Computed values

At the r2SCAN+rVV10 level, Ag (001) bonded to Al2O3 (11−20) (corundum structure) shows a separation between the metal and substrate slabs of 2.08 Å. According to r2SCAN+rVV10, Y (0001) bonded to Sc2O3 (110) (bixbyite type) has a separation between the metal and substrate slabs of 1.81 Å. At the r2SCAN+rVV10 level, Ba (110) bonded to Sr-terminated SrHfO3 (101) (orthorhombic perovskite type) shows a separation between the metal and substrate slabs of 2.63 Å. According to r2SCAN+rVV10, Ti (0001) bonded to BaF2 (110) (fluorite type) has a separation between the metal and substrate slabs of 2.25 Å.